DFT results

According to r2SCAN+rVV10 with HSE06 band edges, a Cr atom occupying a Sb lattice site in SrSb2F12 (P-1) has a N_unpaired (q = +1) of 0.00, a N_unpaired (q = 0) of 1, a N_unpaired (q = -1) of 2 and a N_unpaired (q = -2) of 3.
According to r2SCAN+U+rVV10, Gd3CuO6 (P-1) has a crystal density of 7.94 g/cc and an energy above the convex hull of competing phases of 22 meV/atom.
At the r2SCAN level, BaPtIn5 (P4/mmm) shows a shortest Pt–In bond length of 2.84 angstrom and a shortest Ba–In bond length of 3.43 angstrom.
According to r2SCAN + spin-orbit coupling, Sn3TeS8 (R-3m) (remark: The undoped crystal's own electrons and holes change the coefficient by 10 μV/K or more up to 10¹⁹ per cm³ at 600 K and up to 10¹⁹ at 900 K, and the second set's often at heavier doping and lower temperature too. Those values, of which some even have their sign reversed, hang on the gap, and on giving electrons and holes the same relaxation time. r2SCAN usually makes a gap too narrow. HSE06 gives these bands a gap of 0.96 eV) has a thermopower of the undoped material at 300 K assuming DOS-proportional scattering of -887 μV/K, a thermopower of the undoped material at 600 K assuming DOS-proportional scattering of -457 μV/K and a thermopower of the undoped material at 900 K assuming DOS-proportional scattering of -310 μV/K.
At the r2SCAN level, BaCd(SeO4)2 (R-3) shows a ΔE(VB1–VB2) of 0.00 eV.
At the r2SCAN+rVV10 level, Rb2Y2PuS6 (C2/m) shows an E_hull of 22 meV/atom, an E_coh of 5.02 eV/atom, a crystal density of 4.05 g/cc and a formation energy per atom including spin-orbit coupling of -2.078 eV/atom.
At the HSE06 level, Sc31SbO32(O2)16 (Cm) shows a calculated band gap of 3.63 eV.
According to r2SCAN, a (110)-oriented chalcopyrite CuInS2 surface (S termination above CuIn) has a change in distance of the outermost S atoms from the slab midplane on relaxation of -0.02 angstrom.
According to r2SCAN, Sr3Ta2O8 (C2/c) (at 600 K) has a lattice thermal conductivity along the a axis of 2.2 W/(m·K), a lattice contribution to the b-axis thermal conductivity of 2.0 W/(m·K) and a phonon thermal conductivity parallel to c of 2.5 W/(m·K).
At the r2SCAN + spin-orbit coupling level, electron transport in SrPtGeO5 (C2/c) (remark: The undoped crystal's own electrons and holes change the coefficient by 10 μV/K or more up to 10¹⁸ per cm³ at 600 K and up to 10¹⁹ at 900 K, and the second set's often at heavier doping and lower temperature too. Those values hang on the gap, and on giving electrons and holes the same relaxation time. r2SCAN usually makes a gap too narrow. HSE06 gives these bands a gap of 1.90 eV) shows a maximum PF/τ at 300 K of 5.2 ×10¹⁰ W/(m K² s), a maximum PF/τ at 600 K of 13 ×10¹⁰ W/(m K² s) and a maximum PF/τ at 900 K of 22 ×10¹⁰ W/(m K² s).
According to PBEsol+DMFT, HfTi2Te6 (P-31c) has a max. long-lived d moment (PM state) of 0.127 μ_B, a maximum equal-time d-shell moment of 1.536 μ_B and a QP mass enhancement of 1.132.
According to DD-r2SCANH, CaY2SnO6 (R3) has a calculated minimum direct band gap of 6.738 eV.
At the PET-MAD-S 1.6 (machine-learned potential) level, ordered Na1.5Li1.5H2At (C222) shows a K_0 of 21 GPa.
At the r2SCAN level, BaIn(BF4)F2 (P1) shows an electron Fröhlich parameter α_e of 5.43, an electron polaron binding energy E_p of 199 meV, a hole–LO-phonon Fröhlich coupling α_h of 14.5 and a ⟨ħω_LO⟩ of 34 meV.
According to r2SCAN, MgAl2Ti3O10 (Amm2) has a shear modulus G of 91 GPa and a Young's modulus E of 235 GPa.
According to r2SCAN + spin-orbit coupling, electron transport in SrCa2N2 (P-3m1) has a thermopower at 300 K for a doping level of 1e+18 cm⁻³ of -405 μV/K, a thermopower at 300 K for a doping level of 1e+19 cm⁻³ of -242 μV/K, a thermopower at 300 K for a doping level of 1e+20 cm⁻³ of -166 μV/K and a thermopower at 300 K for a doping level of 1e+21 cm⁻³ of -88 μV/K.